{"formula": "amorphous Fe75Ta16W9", "xc": "DFT-r2SCAN", "remark": "a learned potential made the glass", "density ρ [g/cm^3]": 11.0}